DFT results

## Bi4ZnPu2 (P-4m2), (001) face
r2SCAN results
remark: on the Pu side of (001), next to Bi and Pu
activation barrier Ea for H2(ads) dissociation calculated with the r2SCAN functional: 0.88 eV
DFT-r2SCAN reaction barrier for H2 dissociation starting from the free molecule and clean surface: 0.697 eV
r2SCAN transition-state energy for H2 dissociation: 0.70 eV

## Zn2VO4 (Imma), (110) surface
r2SCAN results
remark: on (110), next to O and Zn
activation barrier Ea for H2(ads) dissociation calculated with the r2SCAN functional: 0.40 eV
DFT-r2SCAN reaction barrier for H2 dissociation starting from the free molecule and clean surface: 0.274 eV
r2SCAN transition-state energy for H2 dissociation: 0.27 eV